| Formula | Functional | Conventional cell volume (Z = 4) [Å³] |
|---|---|---|
| cubic Mo<sub>4</sub>GaSe<sub>8</sub> | PBEsol | 1038 |